DFT results

With HISS, we obtain for Sc5Te [P4/mmm] a N(E) within ~0.2 eV of EF of 0.824 states/eV per atom.
With r2SCAN, we obtain for MgAg3 [P63/mmc] a Vzz(Mg) of -0.08 ×10²¹ V/m², a magnesium electric field gradient (EFG) asymmetry parameter of 0.00, a magnitude of the Mg quadrupole coupling constant of 0.403 MHz, a highest ν_NQR(Mg) of 0.121 MHz, a Vzz(Ag) of 1.56 ×10²¹ V/m² and a silver electric field gradient (EFG) asymmetry parameter of 0.88.